Calculated properties

crystal  space group  case  functional  computed min. direct gap [eV]
(110) Mg2TaN3 surface  C2/c  5.0 Å slab  HSE06 hybrid DFT  2.867